hexagonal BaAgAs in P63/mmc by DFT-PBE => density 6.25 g/cm³, energy above competing phases -89 meV/atom, cohesive energy 3.27 eV/atom, states at Fermi level 0.003 per eV per atom
monoclinic CdThF6 in C2/m by DFT-r2SCAN => density 7.49 g/cm³, energy above competing phases 6 meV/atom, cohesive energy 5.24 eV/atom